DFT results

## PoSe2 in P-3m1, temperature: 300, bands: hse06, carriers: electrons, doping: 19
AMSET without the carriers' screening of phonons (r²SCAN's bands fitted to HSE06's, with spin-orbit coupling) results
mobility of electrons at 300 K by AMSET: 194 cm²/(V s)
mobility of electrons at 300 K by AMSET along the second-best axis: 248 cm²/(V s)
share of polar phonons in the pure crystal's scattering of electrons at 300 K: 95 %
rate at which polar phonons scatter electrons in the pure crystal at 300 K: 41.1 per ps
mobility with 10¹⁹ electrons per cm³ at 300 K by AMSET: 163 cm²/(V s)
conductivity with 10¹⁹ electrons per cm³ at 300 K by AMSET: 261 S/cm